Calculated properties

LuScB8 (Pmc21, No. 26) was studied in r2SCAN, where its density equals 5.32 g/cm³, its energy above competing phases equals 16 meV/atom, its cohesive energy equals 6.35 eV/atom and its states at Fermi level equals 0.10 per eV per atom.